Simulation summary

| Formula | Symmetry | Theory | Long-wavelength index of refraction | High-frequency dielectric constant | RI at 589 nm | Double refraction at long wavelengths | Refractive-index anisotropy at 589 nm | νd |
|---|---|---|---|---|---|---|---|---|
| C10H24AlNO | P-1 | r2SCAN+rVV10 shifted to the HSE06 gap | 1.60 | 2.56 | 1.62 | 0.018 | 0.018 | 54 |